Computed values

crystal	symmetry	method	result
CaY5Mg6	Immm	DFT-r2SCAN	plasma frequency ω_p 3.01 eV; v_F,rms 3.59 ×10⁵ m/s; λ × ρ_0 20.8 ×10⁻¹⁶ Ω m²; smallest intraband plasma frequency 2.93 eV; max. plasma freq. 3.12 eV; electrical resistivity times electron mean free path (ρ·λ) for transport along the best axis 19.3 ×10⁻¹⁶ Ω m²
Au1 Rh2 Th1	P4/mmm	Eliashberg theory (on r2SCAN's linear response, with PBEsol's spin-orbit correction)	Sommerfeld coefficient γ (r2SCAN, SOC-corrected where applicable) 7.03 mJ/(mol K²); anisotropic Eliashberg T_c (r2SCAN, with any spin-orbit correction) 0.0 K; r2SCAN electron-phonon coupling constant λ including any spin-orbit correction 0.26; r2SCAN superconducting transition temperature from isotropic Eliashberg theory including any spin-orbit correction 0.0 K; λ_ep⟨(ħω)²⟩ 45.7 meV²; logarithmic moment ω_log of the Eliashberg spectral function at the r2SCAN level, after any spin-orbit correction 11.9 meV